Simulation summary

r²SCAN+rVV10 gives K3Ce2PrS6 (space group C2/m) a volume of the conventional unit cell of 670.6 Å³ and a number of formula units Z of 2.
optB88-vdW predicts that PbSiS4 (space group I-4) (remark: doubtful: it relaxed to a cell whose proportions differ from the given one's by over 8%) has a cell volume (12 atoms) of 309.7 Å³.
r²SCAN+rVV10 gives CrXeF6 (space group P2_1/c) a unit-cell volume of 521.3 Å³ and a number of atoms in the cell of 32.
r2SCAN meta-GGA predicts that Sc6Ni2Te (space group Immm) has a cell volume of 750.6 Å³, a number of atoms in the cell of 36 and a volume per atom of 20.85 Å³.
PET-OMat-S (machine-learned potential) gives Ir4Rh4Ni (space group I4/mmm) a conventional cell volume (Z = 2) of 250.5 Å³.
r2SCAN meta-GGA gives Sc4PtAgAu2 (space group R-3m) a volume of the conventional unit cell (hexagonal axes, Z = 3) of 457.7 Å³.
DFT-LDA predicts that MgCdNi4O8 (space group F-43m) has a conventional cell volume of 558.7 Å³ and a number of formula units Z of 4.
r²SCAN+U gives Pb2MnReO6 (space group C2/m) a unit cell volume (60 atoms) of 782.4 Å³.
DFT (PBEsol) gives HfTa2N (space group P4/nmm) a unit-cell volume of 118.6 Å³ and a number of formula units Z of 2.
DFT (PBE) gives CdZn3Te4 (space group P3m1) a unit-cell volume of 247.3 Å³ and a number of formula units Z of 1.
r2SCAN meta-GGA predicts that Li2MgAl20 (space group I4/mmm) has a unit cell volume of 750.7 Å³ and a number of formula units Z of 2.
PET-MAD-S 1.6 (machine-learned potential) predicts that PbSnAs2 (space group P-6m2) has a unit cell volume of 121.1 Å³, a number of atoms in the cell of 4 and a volume per atom of 30.28 Å³.